{"compound": "ZrS", "space_group": "P4/nmm", "method": "r2SCAN meta-GGA", "formation energy [eV/atom]": -1.7}
{"compound": "NiAu2ZrO4 (nickel gold zirconium oxide)", "space_group": "C2/m, monoclinic", "method": "r2SCAN+U", "formation energy [eV/atom]": -1.7}
{"compound": "Ca3Al2As4 (calcium aluminum arsenide)", "space_group": "C2/c, monoclinic", "method": "r2SCAN+rVV10", "formation energy [eV/atom]": -1.1}
{"compound": "CsRbCo2Cl6 (cesium rubidium cobalt chloride)", "space_group": "C2/c, monoclinic", "method": "r2SCAN+U+rVV10", "formation energy [eV/atom]": -1.5}
{"compound": "ZnCd3RbPAs2", "space_group": "Pmm2, orthorhombic", "method": "r2SCAN meta-GGA", "formation energy [eV/atom]": -0.3}
{"compound": "HgCd3S2Te2", "space_group": "R3m, rhombohedral", "method": "HSE06 hybrid DFT", "formation energy [eV/atom]": -0.5}
{"compound": "intermetallic Co2FePtNi2", "space_group": "P4mm, tetragonal", "method": "GGA-PBEsol", "formation energy [eV/atom]": 0.0}
{"compound": "BeB2C2", "space_group": "Pnnm, orthorhombic", "method": "r2SCAN meta-GGA", "formation energy [eV/atom]": 0.1}
{"compound": "intermetallic CaPd5Sn", "space_group": "P4/mmm, tetragonal", "method": "r2SCAN meta-GGA", "formation energy [eV/atom]": -0.5}
{"compound": "TiZrHfTe5S", "space_group": "P1, triclinic", "method": "rVV10", "formation energy [eV/atom]": -0.9}
{"compound": "SrCo2As2 (strontium cobalt arsenide)", "space_group": "I4/mmm, tetragonal", "method": "BEEF-vdW", "formation energy [eV/atom]": -0.6}
{"compound": "RbKHgO2 (rubidium potassium mercury oxide)", "space_group": "I4mm, tetragonal", "method": "revTPSS", "remark": "doubtful: it includes the strain energy of another functional's geometry", "formation energy [eV/atom]": -1.0}